Compound & Space group & System & Functional & Remark & Result & observed \\
\hline
alpha-molybdenum disilicide & I4/mmm & - & HSE06+D3 & - & bulk modulus 252 GPa & bulk modulus = 193.5 GPa (tetragonal, about 96% dense, 6.041 g/cc) \\
LaAuSn & P-6m2 & - & r2SCAN meta-GGA & - & nearest neighbours (Au–Sn) 2.72 Å; nearest neighbours (La–Au) 3.43 Å & - \\
vacancy-ordered double perovskite rubidium hexabromostannate & - & - & rev-vdW-DF2 & - & formation energy -1.2 eV/atom & - \\
CoNi2Pt6 & Fmmm & - & r2SCAN meta-GGA & - & elastic constant (C11) 349 GPa; elastic constant (C12) 195 GPa; elastic constant (C13) 199 GPa; elastic constant (C22) 314 GPa; elastic constant (C23) 194 GPa; elastic constant (C33) 351 GPa & - \\
Sr$_2$H$_3$Br & P-3m1 & - & BLYP & - & lowest optical phonon at the zone centre (negative if imaginary) 68.34 cm⁻¹; mean electronic relative permittivity 3.918; long-wavelength refractive index (mean over directions) 1.979 & - \\
Ba$_4$Au$_3$ & R-3m & - & r2SCAN meta-GGA & - & formation energy -0.7 eV/atom & - \\
KAlSe2 & C2 & - & WC & - & mean electron effective mass 0.30 m_e & - \\
CrMoN$_2$ & P4/mmm & - & optB88-vdW & - & net magnetic moment 0.5 μB/atom & - \\
VCo3 & P63/mmc & - & LAK & - & formation energy 0.1 eV/atom & - \\
TiFeSb & Pnma & - & r2SCAN meta-GGA & - & states at the Fermi level 0.38 per eV per atom & - \\
TiMnRhPt & F-43m & - & r2SCAN meta-GGA & - & site moments (Ti) 0.24 μB; site moments (Mn) 4.07 μB; site moments (Rh) 0.60 μB; site moments (Pt) 0.30 μB & - \\
CaIn$_6$Ga & P4/mmm & neutral indium monovacancy (site 1 of 2), 32-atom cell & SG4 & - & density of states within about 0.4 eV of the Fermi level 0.480 states/eV per atom & - \\
Sr$_3$Al$_2$N$_4$ & Pnna & hole transport & HSE06 + SOC & - & Seebeck coefficient at 300 K (doping 1e+18 per cm³) 715 μV/K; Seebeck coefficient at 300 K (doping 1e+19 per cm³) 517 μV/K; Seebeck coefficient at 300 K (doping 1e+20 per cm³) 319 μV/K; Seebeck coefficient at 300 K (doping 1e+21 per cm³) 124 μV/K & - \\
orthorhombic perovskite lanthanum scandate & - & - & r2SCAN meta-GGA & - & highest mode slope 6.2 cm-1/GPa; highest mode Gruneisen parameter 1.54; least Gruneisen parameter of modes from 50 cm-1 -0.06; bulk modulus 167 GPa & - \\
Ra$_2$Mg(BO$_3$)$_2$ & R-3m & - & r2SCAN meta-GGA & - & bulk modulus 89 GPa & - \\
Hf3ZrO8 & P1 & Al on Zr's site & r2SCAN with HSE06 band edges & further charges may be stable & emission width at 300 K (electron capture at charge 0) 0.71 eV & - \\